FePd in Pmma by r2SCAN => Fe 3d orbital occupancy per atom 6.5, occupied Fe 3d band center relative to the Fermi level -3.42 eV, Pd 4d orbital occupancy per atom 9.3, occupied Pd 4d band center relative to the Fermi level -3.56 eV
NiCoGaO4 in No. 91 by r2SCAN+U => stiffness matrix element C11 351 GPa, stiffness matrix element C12 124 GPa, stiffness matrix element C13 161 GPa, stiffness matrix element C33 293 GPa, stiffness matrix element C44 111 GPa, stiffness matrix element C66 75.5 GPa
RuPt8 in No. 139 by r2SCAN with spin–orbit coupling => total spin magnetisation (μ₀M_spin) 0.45 T
Rb3MnCl5 in No. 140 by PBEsol => second-order elastic constant C44 11.12 GPa, maximum spin magnetic moment on a single atom 4.201 μB, ν_VRH 0.264, longitudinal wave speed cL in a polycrystal 2.870 km s⁻¹, S-wave velocity of the polycrystalline material 1.626 km s⁻¹, θD^el 173.0 K
LaMg2Ag2In2 in No. 166 by r2SCAN => reflectance at a wavelength of 450 nm 49 %, reflectance at a wavelength of 550 nm 52 %, reflectance at a wavelength of 633 nm 50 %, reflectance at a wavelength of 650 nm 50 %
BaYCuS3 in Cmcm, +3.38% shear strain between [001] and [010] by HISS => calculated energy gap 2.54 eV
P6_3/mmc GaS(0001) on an Immm LiC(011) substrate by r2SCAN+rVV10 => interface separation energy 0.215 J/m2, minimum atom–atom distance between film and substrate 2.84 Å, potential step due to the interface dipole -0.0609 eV
InGa3P2As2 in R3m, +1.12% shear strain between [0001] and [1-100] by r2SCAN => elastic strain energy 0.353 meV per atom, shear component of the stress tensor 0.443 GPa
La3Ir2Pt2Si4 in No. 71 by r2SCAN => resistivity–mean free path product along the worst axis 31.6 ×10⁻¹⁶ Ω m²
AgTcCl4 in No. 2 by r2SCAN+rVV10 => maximum integrated spin magnetization within an atomic sphere 0.85 μB
La5ZnSi2 in No. 140 by r2SCAN => shear modulus 20.2 GPa, Young modulus 52.4 GPa, Poisson ratio (ν) 0.30, density 5.86 g/cm3, bulk modulus under hydrostatic loading 41.1 GPa, elastic anisotropy (universal index) 0.56
Rb2LaReN4 in No. 82 by r2SCAN => valence-band hole effective mass within the ab plane 2.2 m_e, hole effective mass along the c axis 5.5 m_e
ZnSb2F8 in No. 12 by optB86b-vdW => density 4.78 g/cm3, E_compound − E_competing phases 19 meV per atom
scheelite-type YAsO4 in I41/a, at 300 K by r2SCAN => median mean free path of heat-carrying phonons 29 nm, median vg (heat carriers) 3.4 km s⁻¹, median heat-carrier lifetime 7.5 ps
Ba6SbP3 in No. 11 by r2SCAN+rVV10 => K0 30 GPa
ZnSnSi2O7 in No. 15, neutral Sn interstitial (Sn_i), 44-atom cell, from the pure elements by PBEsol+D3(BJ) (remark: doubtful: it includes the strain energy of another functional's geometry) => energy of formation 3.61 eV